r2SCAN run on Ag₁₆CuBe₇Ge₈S₃₂ in I-4 (remark: the magnetic order is undecided) finished: magnetic moment = 0.00 μB/formula unit
r2SCANh run on In7Ga24TiN32 in P-43m finished: magnetic moment = 0.00 μB/formula unit
HSE06 run on HfVS4 in P-3m1 (remark: another spin order may be lower) finished: magnetic moment = 1.01 μB/formula unit
r2SCAN run on Si3O4 in C2 finished: magnetic moment = 0.00 μB/formula unit
r2SCAN run on NiPdCu in I4mm finished: magnetic moment = 0.92 μB/formula unit
r2SCAN+rVV10 run on Ba₂La₃Pd₉P₇ in P-6 finished: magnetic moment = 0.00 μB/formula unit
r2SCAN run on LiRu₂Rh₂ in R3m finished: magnetic moment = 0.00 μB/formula unit
r2SCAN+U run on SrCa₂V₂O₈ in R-3 finished: magnetic moment = 0.00 μB/formula unit